BaCrAs in P4/nmm; r²SCAN+rVV10; total magnetic moment per formula unit 0.00 Bohr magnetons
Ba₁₂Ga₆Al in C2/m; r2SCAN; total magnetic moment per formula unit 0.27 Bohr magnetons
VSi in P2₁3; r2SCAN; total magnetic moment per formula unit 0.00 Bohr magnetons
Ce₃HfSb₅ in P6₃/mcm; r2SCAN (remark: the magnetic order is undecided); total magnetic moment per formula unit 1.00 Bohr magnetons
rubidium tellurite (Rb₂TeO₃) in C2/m; HSE06; total magnetic moment per formula unit 0.00 Bohr magnetons
LiV4OF15 in Amm2; r²SCAN+U+rVV10; total magnetic moment per formula unit 0.00 Bohr magnetons
LaAu4 in I4/mmm; r2SCAN; total magnetic moment per formula unit 0.00 Bohr magnetons
Zn₂Ta₂VO₈ in C2/c; r2SCAN; total magnetic moment per formula unit 0.00 Bohr magnetons
Hf₂CrFe₃ in R3̄m; r2SCAN; total magnetic moment per formula unit 0.00 Bohr magnetons
CdAlSbTe in Pmn21; rev-vdW-DF2; total magnetic moment per formula unit 0.00 Bohr magnetons
MnFeF₅ in P2₁/c; r²SCAN+U; total magnetic moment per formula unit 0.00 Bohr magnetons
Cd2SnO4 in Pbam; PBE; total magnetic moment per formula unit 0.00 Bohr magnetons